Calculated properties

Formula	Space group	Functional	ε_2^inter(3 eV)	ε_2^inter(5 eV)
ZrV4Mo5	P4/mmm	r²SCAN	22	14
Gd2Rh2Cd	Immm	r²SCAN	16	6.5